{"compound": "K₂Ac₂NpS₆", "space_group": "C2/m, monoclinic", "method": "r2SCAN+rVV10", "first-neighbor distance r(Np–S) [Å]": 2.70, "first-neighbor distance r(Ac–S) [Å]": 2.96, "first-neighbor distance r(K–S) [Å]": 3.21}
{"compound": "ScPt₂ZnGa₂", "space_group": "P3̄m1, trigonal", "method": "DFT (r2SCAN)", "first-neighbor distance r(Pt–Ga) [Å]": 2.50, "first-neighbor distance r(Zn–Ga) [Å]": 2.85, "first-neighbor distance r(Sc–Pt) [Å]": 2.96}
{"compound": "BaSr₂SnCl₈", "space_group": "Pmmm, orthorhombic", "method": "r2SCAN+rVV10", "first-neighbor distance r(Sn–Cl) [Å]": 2.96, "first-neighbor distance r(Sr–Cl) [Å]": 3.00, "first-neighbor distance r(Ba–Cl) [Å]": 3.10}
{"compound": "Ra₂CeAmO₆", "space_group": "Fm3̄m, cubic", "method": "DFT (r2SCAN)", "first-neighbor distance r(Am–O) [Å]": 2.21, "first-neighbor distance r(Ce–O) [Å]": 2.24, "first-neighbor distance r(Ra–O) [Å]": 3.15}
{"compound": "ScPdSn", "space_group": "P6̄2m, hexagonal", "method": "DFT (r2SCAN)", "first-neighbor distance r(Pd–Sn) [Å]": 2.69, "first-neighbor distance r(Sc–Sn) [Å]": 2.96}
{"compound": "Sb₄As₃", "space_group": "R3̄m, rhombohedral", "method": "r2SCAN+rVV10", "first-neighbor distance r(Sb–As) [Å]": 2.73, "minimum Sb–Sb interatomic distance [Å]": 2.86}
{"compound": "Ca₃Mg₄Ag₄", "space_group": "Immm, orthorhombic", "method": "DFT (r2SCAN)", "first-neighbor distance r(Mg–Ag) [Å]": 2.79, "first-neighbor distance r(Ca–Ag) [Å]": 3.20}
{"compound": "Sr₅Ge₃F", "space_group": "I4/mcm, tetragonal", "method": "DFT (r2SCAN)", "first-neighbor distance r(Sr–F) [Å]": 2.48, "minimum Ge–Ge interatomic distance [Å]": 2.55, "first-neighbor distance r(Sr–Ge) [Å]": 3.29}
{"compound": "InGeSbO₆", "space_group": "P4₂nm, tetragonal", "method": "DFT (r2SCAN)", "first-neighbor distance r(Ge–O) [Å]": 1.91, "first-neighbor distance r(Sb–O) [Å]": 1.99, "first-neighbor distance r(In–O) [Å]": 2.11}
{"compound": "GaUBr₆", "space_group": "C2/m, monoclinic", "method": "r2SCAN+rVV10", "first-neighbor distance r(U–Br) [Å]": 2.69, "first-neighbor distance r(Ga–Br) [Å]": 2.95}
{"compound": "CuC₂O₄·3H₂O", "space_group": "Pcca, orthorhombic", "method": "r2SCAN+U+rVV10", "first-neighbor distance r(H–O) [Å]": 0.98, "first-neighbor distance r(C–O) [Å]": 1.24, "first-neighbor distance r(Cu–O) [Å]": 1.97}
{"compound": "CrRh₃Zn₂", "space_group": "P4/mmm, tetragonal", "method": "DFT (r2SCAN)", "first-neighbor distance r(Rh–Zn) [Å]": 2.57, "first-neighbor distance r(Cr–Rh) [Å]": 2.59}
{"compound": "clathrate-I Ba₄Au₃Si₂₀", "method": "DFT (r2SCAN)", "minimum Si–Si interatomic distance [Å]": 2.40, "first-neighbor distance r(Au–Si) [Å]": 2.47, "first-neighbor distance r(Ba–Si) [Å]": 3.33}
{"compound": "BaIn₈", "space_group": "I4/mmm, tetragonal", "method": "DFT (r2SCAN)", "minimum In–In interatomic distance [Å]": 3.06, "first-neighbor distance r(Ba–In) [Å]": 3.56}
{"compound": "Ba₂In₁₅Sn₂", "space_group": "R3̄m, rhombohedral", "method": "DFT (r2SCAN)", "minimum In–In interatomic distance [Å]": 3.04, "first-neighbor distance r(In–Sn) [Å]": 3.21, "first-neighbor distance r(Ba–In) [Å]": 3.72}
{"compound": "BaNb₈O₁₄", "space_group": "Pbam, orthorhombic", "method": "DFT (r2SCAN)", "first-neighbor distance r(Nb–O) [Å]": 1.93, "first-neighbor distance r(Ba–O) [Å]": 2.78}